| Formula | Method | Remark | Barrier height Φ_Bn [eV] | Barrier height Φ_Bp [eV] |
|---|---|---|---|---|
| ErGa3 on ZnO(000-1) | r2SCAN with HSE06 band edges | this method failed its lab check; 4f levels left out | -0.24 | 2.74 |